DD-RSH-CAM run on CuMg2InS4 (space group I-42m), Mg-site Ni (NiMg) finished: transition level above valence band (+2/0) = 1.34 eV, transition level below conduction band (+2/0) = 1.99 eV
r2SCAN+rVV10 with HSE06 band edges run on epsilon-MoO3, Cu at an interstitial site (Cu_i) (remark: further charges may be stable) finished: transition level above valence band (+3/+2) = 0.53 eV, transition level below conduction band (+3/+2) = 2.75 eV, transition level above valence band (+2/+1) = 1.77 eV, transition level below conduction band (+2/+1) = 1.52 eV, transition level above valence band (+1/0) = 2.83 eV, transition level below conduction band (+1/0) = 0.45 eV
HSE run on Na6MgS4 (space group P63mc), S-site P (PS), 2b position, fractional coordinates 1/3, 2/3, 0.06 (remark: further charges may be stable) finished: transition level above valence band (+3/+1) = 0.78 eV, transition level below conduction band (+3/+1) = 2.78 eV, transition level above valence band (+1/0) = 1.14 eV, transition level below conduction band (+1/0) = 2.42 eV, transition level above valence band (0/-1) = 1.85 eV, transition level below conduction band (0/-1) = 1.71 eV
r2SCAN+rVV10 with HSE06 band edges run on ZB InP, Al at an interstitial site (Al_i) finished: transition level above valence band (+3/+2) = 0.71 eV, transition level below conduction band (+3/+2) = 0.71 eV, transition level above valence band (+2/+1) = 1.10 eV, transition level below conduction band (+2/+1) = 0.31 eV, transition level above valence band (+1/0) = 1.41 eV, transition level below conduction band (+1/0) = 0.01 eV
DD-RSH-CAM run on Lu4Zr3O12 (space group P1), interstitial Zr (Zr_i) finished: transition level above valence band (+4/+3) = 4.54 eV, transition level below conduction band (+4/+3) = 2.69 eV, transition level above valence band (+3/+2) = 4.81 eV, transition level below conduction band (+3/+2) = 2.42 eV, transition level above valence band (+2/+1) = 5.25 eV, transition level below conduction band (+2/+1) = 1.98 eV
r2SCAN with HSE06 band edges run on Rb2Cu2TiS4 (space group P42/mcm), S-site F (FS) (remark: further charges may be stable) finished: transition level above valence band (+1/0) = 1.57 eV, transition level below conduction band (+1/0) = 1.07 eV
DD-RSH-CAM run on bixbyite Sc2O3, C at an interstitial site (C_i) (remark: further charges may be stable) finished: transition level above valence band (+4/+2) = 3.59 eV, transition level below conduction band (+4/+2) = 3.70 eV, transition level above valence band (+2/+1) = 4.18 eV, transition level below conduction band (+2/+1) = 3.10 eV, transition level above valence band (+1/0) = 4.83 eV, transition level below conduction band (+1/0) = 2.46 eV
HSE run on 21R-SiC (space group R3m), P on Si's site, site 3a at 0 0 0.62 finished: transition level above valence band (+1/0) = 2.67 eV, transition level below conduction band (+1/0) = 0.07 eV; vs experimental value: SiC (4H, P63mc): defect level below the conduction band = 53 meV (for P, 300 K, donor, hexagonal site); SiC (6H, P63mc): defect level below the conduction band = 80 meV, or 0.08 eV (for P, donor, shallowest level)
HSE run on spinel ZnSc2S4, Sc-site Zr (ZrSc) finished: transition level above valence band (+1/0) = 1.55 eV, transition level below conduction band (+1/0) = 0.02 eV
HSE run on monoclinic ZrO2 (space group P21/c), interstitial O (O_i) (remark: further charges may be stable) finished: transition level above valence band (+2/0) = 0.94 eV, transition level below conduction band (+2/0) = 4.27 eV, transition level above valence band (0/-2) = 2.51 eV, transition level below conduction band (0/-2) = 2.69 eV
HSE run on Ca2TiO4 (space group Pnma), interstitial Ti (Ti_i) (remark: further charges may be stable) finished: transition level above valence band (+1/0) = 5.18 eV, transition level below conduction band (+1/0) = 0.65 eV
HSE run on Sb2F7 (space group P21/m), F-site Cl (ClF), crystallographic site 4f, (x, y, z) = (0.09, 0.01, 0.78) finished: transition level above valence band (+2/0) = 1.56 eV, transition level below conduction band (+2/0) = 3.79 eV